Computed values

Formula, Symmetry, Method, Result
Ca3Zn2Ga, P4/mmm, HISS, unit cell volume (6 atoms) 152.2 Å³
Ba2MnSnO6, P-3m1, MACE-MPA-0 (machine-learned potential), unit cell volume (10 atoms) 156.9 Å³
Pb5Se3Te2, R-3m, MACE-MPA-0 (machine-learned potential), "unit cell volume (hexagonal axes, 30 atoms) 967.1 Å³"
ordered Rb2Ge0.5Si0.5S3, Cm, r2SCAN+rVV10, unit cell volume 707.8 Å³; number of atoms in the cell 24